## tetragonal ZrTiZn in P4/mmm, tetragonal
r2SCAN+SOC results
volume of the conventional unit cell (6 atoms): 109.4 Å³
volume per atom: 18.23 Å³

## orthorhombic CuWO3 in Cmmm, orthorhombic
r2SCAN results
volume of the unit cell (Z = 12): 786.0 Å³

## GdYFe4 in R-3m
r2SCAN results
unit-cell volume (hexagonal axes): 600.1 Å³
number of atoms in the cell: 36

## Sr2ZrTiO6 in Fm-3m
WC results
volume of the conventional unit cell: 515.4 Å³
number of formula units Z: 4
volume per atom: 12.89 Å³

## orthorhombic Sr3La2As4 in Pnma, orthorhombic
r2SCAN results
cell volume V (36 atoms): 1156 Å³

## monoclinic Y4Mg5Ag in C2/m, monoclinic
r2SCAN results
unit cell volume (Z = 2): 516.2 Å³

## Zr3Sn2 in P4/mbm
r2SCAN results
volume of the unit cell (Z = 2): 228.4 Å³

## tetragonal Pd2AgZn5 in I4/mmm, tetragonal
r2SCAN results
unit cell volume: 230.7 Å³
number of formula units Z: 2
volume per atom: 14.42 Å³

## orthorhombic AlOI (aluminium oxyiodide) in Pmmn, orthorhombic
PBE+D3(BJ) results
cell volume V: 114.3 Å³
number of formula units Z: 2

## Na2FeGaTe4 in I-42m
r2SCAN+rVV10 results
cell volume: 448.5 Å³
number of formula units Z: 2

## cubic MnCr2O4 (manganese chromite) in Fd-3m, cubic
r2SCAN+U results
unit cell volume (Z = 8): 603.7 Å³
volume per atom: 10.78 Å³

## cubic K2VNbO6 in Fm-3m, cubic
PBE results
unit cell volume (40 atoms): 483.5 Å³